With a constant relaxation time in r2SCAN with spin-orbit coupling, we obtain for Y2SiCl2 [R-3m] (temperature: 600, doping: 20) a Seebeck coefficient at 600 K and an electron concentration of 10²⁰ cm⁻³ in the constant relaxation time approximation of -240 μV/K and a Seebeck coefficient at 600 K and a hole concentration of 10²⁰ cm⁻³ in the constant relaxation time approximation of 257 μV/K.
With Boltzmann transport at a constant relaxation time (r2SCAN's bands fitted to HSE06's, with spin-orbit coupling), we obtain for PbTe [P63/mmc] (temperature: 600, bands: hse06, doping: 20) a Seebeck coefficient at 600 K and an electron concentration of 10²⁰ cm⁻³ in the constant relaxation time approximation of -74 μV/K, an n-type conductivity mass at 600 K and a doping level of 10²⁰ cm⁻³ of 0.14 m₀, an n-type Fermi surface complexity factor N_v*K* at 10²⁰ cm⁻³ and 600 K of 2.9, a power factor S²σ at optimal electron doping at 600 K for a relaxation time of 10 fs of 11.2 μW/(cm K²), a best-axis power factor S²σ at optimal electron doping at 600 K for a relaxation time of 10 fs of 19.4 μW/(cm K²) and a ratio of the maximum n-type power factor along the best axis to the worst-axis power factor at the same carrier concentration and 600 K of 2.6.